SrAl₄ (I4/mmm, tetragonal) by PBEsol => unit cell volume (10 atoms) 217.6 Å³, volume per atom 21.76 Å³
As₂Se₂S (C2/m, monoclinic) by rev-vdW-DF2 => unit cell volume (Z = 4) 460.0 Å³
ZrPdS₄ (P2/m, monoclinic) by vdW-DF-C09 => unit cell volume 114.5 Å³, number of formula units Z 1, volume per atom 19.09 Å³
Sn3Ge8Si (P3m1) by r2SCAN => unit cell volume (12 atoms) 306.1 Å³
AgBi₃Te₄Br₂ (C2/m, monoclinic) by r2SCAN+rVV10 => unit cell volume 667.0 Å³, number of formula units Z 2
Ag3IrAu2 (P4/mmm) by r2SCAN => unit cell volume 100.4 Å³, number of atoms in the cell 6, volume per atom 16.73 Å³
RhCu₂Ag₂ (C2/m, monoclinic) by r2SCAN => unit cell volume (10 atoms) 143.1 Å³
MnFe₂Pd₃ (P4/mmm, tetragonal) by PBEsol (remark: not the ground state) => unit cell volume 81.17 Å³, number of atoms in the cell 6